DFT results

At the MS2 level, NbAu2 [I4/mmm] shows a calculated energy band gap of 0.00 eV.

According to HSE06, CaNpTiO6 [P-31c] has a calculated energy band gap of 3.60 eV.

At the r²SCAN level, Y2Si5 [Cm] shows a calculated energy band gap of 0.00 eV.

According to r²SCAN, Fe2Ga3Al5 [P4/mmm] has a calculated energy band gap of 0.00 eV.

According to r²SCAN, Li5RuO6 [C2/m] has a calculated energy band gap of 0.00 eV.

At the evGW0@r²SCAN level, ZnO [P63mc] shows a calculated energy band gap of 2.58 eV. Measurements on ZnO (hexagonal, P63mc) find a band gap of 3.3 eV.

According to HSE06, Fr3RbNa2Bi2 [P3m1] has a calculated energy band gap of 0.29 eV.

According to HSE06, HgCd2Se3 [Cc] has a calculated energy band gap of 0.93 eV.

According to r²SCAN, La3Co4Al2 [C2/m] has a calculated energy band gap of 0.00 eV.

According to HISS, FrRbAg2Te2 [P-3m1] (at 1.5 GPa) has a calculated energy band gap of 1.69 eV.

At the optB86b-vdW level, Ge5SSe2Te2 [R3m] (+2% biaxial strain in the (0001) plane) shows a calculated energy band gap of 0.46 eV.

According to HSE06, Zn4Se3Te [Pmm2] has a calculated energy band gap of 2.02 eV.